Formula	Method	Cell volume [Å³]	Number of atoms in the cell
CsCl-type BeCo	rev-vdW-DF2	17.17	2